Crystal & Symmetry & Method & Result \\
\hline
La2Zn4InSi3 & P-4m2 & r²SCAN & partial DOS of La 5d states at E_F per eV and La atom 0.53; partial DOS of La 4f states at E_F per eV and La atom 0.13; partial DOS of Zn 3d states at E_F per eV and Zn atom 0.008; partial DOS of In 5s states at E_F per eV and In atom 0.038; partial DOS of In 5p states at E_F per eV and In atom 0.24; partial DOS of Si 3p states at E_F per eV and Si atom 0.14 \\
CuRu₅Zr₆ & Immm, orthorhombic & r²SCAN & partial DOS of Zr 4d states at E_F per eV and Zr atom 0.39; partial DOS of Ru 4d states at E_F per eV and Ru atom 0.22; partial DOS of Cu 3d states at E_F per eV and Cu atom 0.15 \\
Ga₂₁Ni₁₀Dy₄ & C2/m, monoclinic & r²SCAN & partial DOS of Dy 5d states at E_F per eV and Dy atom 0.38; partial DOS of Ni 3d states at E_F per eV and Ni atom 0.33; partial DOS of Ga 4s states at E_F per eV and Ga atom 0.038; partial DOS of Ga 4p states at E_F per eV and Ga atom 0.18 \\
Y6Pd5Au & Immm & r²SCAN & partial DOS of Y 4d states at E_F per eV and Y atom 0.74; partial DOS of Pd 4d states at E_F per eV and Pd atom 0.19; partial DOS of Au 5d states at E_F per eV and Au atom 0.097 \\
RhNiLaSbP & P4/nmm, tetragonal & r²SCAN & partial DOS of P 3p states at E_F per eV and P atom 0.18 \\
AlMgLa₃ & Cmcm, orthorhombic & r²SCAN & partial DOS of La 5d states at E_F per eV and La atom 0.76; partial DOS of La 4f states at E_F per eV and La atom 0.092; partial DOS of Al 3p states at E_F per eV and Al atom 0.34 \\
La7GeBi2N2 & I4/mmm & r²SCAN+rVV10 & partial DOS of N 2p states at E_F per eV and N atom 0.065 \\
ZnPd₁₄V & P4/mmm, tetragonal & r²SCAN & partial DOS of V 3d states at E_F per eV and V atom 1.98; partial DOS of Pd 4d states at E_F per eV and Pd atom 0.98; partial DOS of Zn 3d states at E_F per eV and Zn atom 0.011 \\